Computed values

crystal & space group & method & result \\
\hline
Cu$_{3}$Li$_{2}$SbO$_{8}$ & R$\bar{3}$ & r²SCAN & ab-plane effective electron mass 2.4 m_e; electron effective mass along [001] 4.3 m_e \\
NbScLaNaO$_{6}$ & C2/m & r²SCAN & electron effective mass along the b axis 0.63 m_e; m$_{e}$*[100] 0.64 m_e \\
C$_{12}$H$_{18}$Mn$_{3}$N$_{4}$O$_{18}$ & P$\bar{1}$ & r²SCAN+U+rVV10 & electron effective mass m$_{e}$* at 17° to [1$\bar{1}$$\bar{1}$] 4.0 m_e; electron effective mass m$_{e}$* at 15° to [111] 7.5 m_e; electron effective mass m$_{e}$* at 14° to [01$\bar{1}$] 28 m_e \\
GdSb$_{2}$O$_{4}$Cl & P4/mmm & r²SCAN & ab-plane effective electron mass 0.27 m_e; electron effective mass along [001] 0.40 m_e \\
AgPmBaTe$_{3}$ & Cmcm & r²SCAN+rVV10 & m$_{e}$*[100] 0.33 m_e; electron effective mass along [001] 0.95 m_e; electron effective mass along the b axis 0.96 m_e \\
tetragonal UCl₄F & I4/m & r²SCAN+rVV10 & electron effective mass along [001] 9.2 m_e \\
Cs5H4Br & C2/m & r²SCAN+rVV10 & electron effective mass along the b axis 0.62 m_e; effective electron mass at 4° to the a direction 1.0 m_e; electron effective mass m$_{e}$* at 4° from the (001) normal 2.9 m_e \\
RaAl2Sb2O7 & R32 & r²SCAN & ab-plane effective electron mass 0.62 m_e; electron effective mass along [001] 23 m_e \\
MoTeSe & R3m & r²SCAN+rVV10 & ab-plane effective electron mass 0.69 m_e; electron effective mass along [001] 0.61 m_e \\
CeGdO2S & P3m1 & r²SCAN & ab-plane effective electron mass 4.2 m_e; electron effective mass along [001] 4.2 m_e \\
Al$_{2}$Se$_{3}$O$_{9}$ & P6$_{3}$/m & r²SCAN & ab-plane effective electron mass 2.3 m_e; electron effective mass along [001] 1.2 m_e \\
BiRb$_{2}$Cs$_{4}$Sb & P$\bar{6}$m2 & r²SCAN+rVV10 & ab-plane effective electron mass 0.20 m_e; electron effective mass along [001] 0.17 m_e \\
Hf3Pd4Sb4 & I-42m & r²SCAN & ab-plane effective electron mass 0.31 m_e; electron effective mass along [001] 0.82 m_e \\
MoNpSr$_{2}$O$_{6}$ & P2$_{1}$/c & r²SCAN+U & effective mass of electrons at an angle of 3° to the normal of the (100) plane 11 m_e; effective mass m$_{n}$* for electrons 3° away from the c axis 11 m_e; electron effective mass along the b axis 13 m_e \\
Mn$_{2}$Ba$_{2}$CsF$_{11}$ & I4/mmm & r²SCAN+U & ab-plane effective electron mass 5.2 m_e \\
ZrMn$_{2}$S$_{4}$ & P4$_{1}$22 & r²SCAN & ab-plane effective electron mass 0.43 m_e; electron effective mass along [001] 0.39 m_e \\